Computed values

When IrKS2 (P3m1, No. 156) is calculated with PET-OMat-S (machine-learned potential) (remark: without LO-TO splitting), the ω_max(Γ) is 340 cm^-1.